With r²SCAN, we obtain for Ba3NaO20Si6Sm3 (Ama2, #40) a Ba 5p electron count per atom (filled states) of 5.9, a barycentre of the filled part of the Ba 5p band referenced to the valence band edge E_v of -10.01 eV, a Sm 5d electron count per atom (filled states) of 1.2, a barycentre of the filled part of the Sm 5d band referenced to the valence band edge E_v of -2.39 eV, a Si 3p electron count per atom (filled states) of 0.9 and a barycentre of the filled part of the Si 3p band referenced to the valence band edge E_v of -3.74 eV.